Simulation summary

Task: estimate the r²SCAN+U result for WZn2O4 (space group C2/c, #15).
Answer: ΔHf -1.7 eV per atom

Q: What does MS-B86bl give for BiFe2CaO6 (space group R3, #146) (spins ferromagnetic) (remark: doubtful: it includes the strain energy of another functional's geometry)?
A: The ΔHf is -1.5 eV per atom.

As measured, Li2O (Fm-3m) has a formation enthalpy of -594 kJ/mol (298 K).
Q: What does vdW-DF-cx give for Li2O (space group Fm-3m)?
A: The ΔHf is -1.9 eV per atom.

Q: What does RPA@PBEsol give for Ru2NiSn (space group P4/mmm) (remark: doubtful: it includes the strain energy of another functional's geometry)?
A: The ΔHf is 0.1 eV per atom.

Q: What does r2SCAN meta-GGA give for Zn2Au2Pd (space group R-3m, #166)?
A: The ΔHf is -0.3 eV per atom.

Q: What does r²SCAN+rVV10 give for Ba2AsBr (space group R-3m, #166)?
A: The ΔHf is -1.9 eV per atom.

Task: estimate the r2SCAN meta-GGA result for Al2Mg2S5 (space group P-3m1, #164).
Answer: ΔHf -1.4 eV per atom

Q: What does revTPSS give for Cu3NiMg2 (space group R-3m, #166) (remark: doubtful: it includes the strain energy of another functional's geometry)?
A: The ΔHf is -0.1 eV per atom.

Q: What does r²SCAN+rVV10 give for Al3InAg4K8As8 (space group P222, #16)?
A: The ΔHf is -0.5 eV per atom.

Task: estimate the DFT (PBEsol) result for Sn4AuCo (space group P4/mmm, #123).
Answer: ΔHf -0.1 eV per atom

Q: What does vdW-DF2 give for cubic Laves phase Pt2Ho?
A: The ΔHf is -1.1 eV per atom.

Task: estimate the HSE06 hybrid DFT result for TiTaW2Mo4 (space group R-3m) (remark: doubtful: it includes the strain energy of another functional's geometry).
Answer: ΔHf -0.1 eV per atom

Task: estimate the DFT (PBEsol) result for CuInSrS3 (space group Cmcm, #63).
Answer: ΔHf -1.0 eV per atom

Task: estimate the r2SCAN meta-GGA result for CaPd2AsP (space group I4/mmm).
Answer: ΔHf -0.8 eV per atom

Task: estimate the r2SCAN meta-GGA result for Mn2ScGe2 (space group I4/mmm, #139).
Answer: ΔHf -0.4 eV per atom

Q: What does SCAN+rVV10 give for Cr2Ti3C2N3 (space group R3m, #160) (remark: doubtful: it includes the strain energy of another functional's geometry)?
A: The ΔHf is -1.2 eV per atom.

Task: estimate the r²SCAN+rVV10 result for C8H12MnN2O4S (space group Pmc2_1, #26).
Answer: ΔHf -0.5 eV per atom

Task: estimate the r2SCAN meta-GGA result for InPt6W (space group P4/mmm, #123).
Answer: ΔHf -0.3 eV per atom

Task: estimate the SCAN result for Au3Ta2 (space group I4/mmm, #139) (remark: doubtful: it includes the strain energy of another functional's geometry).
Answer: ΔHf -0.2 eV per atom

Task: estimate the r2SCAN meta-GGA result for PdRh2Nb (space group P4/mmm, #123).
Answer: ΔHf -0.5 eV per atom

Task: estimate the r²SCAN+rVV10 result for OsHfN4 (space group Cmcm, #63).
Answer: ΔHf -0.3 eV per atom

Q: What does r2SCAN meta-GGA give for V5Nb3O20 (space group P4, #75)?
A: The ΔHf is -2.6 eV per atom.

Task: estimate the r²SCAN+rVV10 result for C16H19N2Sb (space group P-1, #2).
Answer: ΔHf 0.0 eV per atom

Task: estimate the DFT (PBEsol) result for In6AgZnAu4Y4La2 (space group Imm2, #44).
Answer: ΔHf -0.7 eV per atom

Q: What does r2SCAN meta-GGA give for Ta15K2O32 (space group R-3, #148)?
A: The ΔHf is -2.9 eV per atom.

Task: estimate the DFT-LDA result for In3PdSr2 (space group Cm, #8) (remark: doubtful: it includes the strain energy of another functional's geometry).
Answer: ΔHf -0.6 eV per atom

Task: estimate the r²SCAN+SOC result for ZnBeS2 (space group Pmc2_1, #26).
Answer: ΔHf -1.1 eV per atom

Q: What does DFT (PBEsol) give for Mo3SiC (space group Cmcm, #63)?
A: The ΔHf is -0.3 eV per atom.

Q: What does r²SCAN+rVV10 give for SrAuBi (space group P-6m2)?
A: The ΔHf is -0.8 eV per atom.

Task: estimate the SCAN result for Bi3Ga2AlCs3H3 (space group R3, #146) (remark: doubtful: it includes the strain energy of another functional's geometry).
Answer: ΔHf -0.3 eV per atom

Task: estimate the r2SCAN meta-GGA result for AgPd4Ca5 (space group P4/mmm, #123).
Answer: ΔHf -0.6 eV per atom

Task: estimate the r2SCAN meta-GGA result for Ca3Au2In3 (space group P-62m).
Answer: ΔHf -0.7 eV per atom